{"compound": "RbNaReBr6", "space_group": "P-31c, trigonal", "method": "r²SCAN+rVV10", "cell volume V [Å³]": 626.0, "number of atoms in the cell": 18}